First-principles data

When Cs2Bi2MnS5 in Pnma is calculated with r²SCAN+rVV10, the volume is 29.8 Å³/atom.
When LaFe2P2 in I4/mmm is calculated with DFT-PBE, the volume is 15.9 Å³/atom.